Computed values

1. Zn2SeTe (P3m1): PBEsol+D3 unit-cell volume 97.09 Å³, number of atoms in the cell 4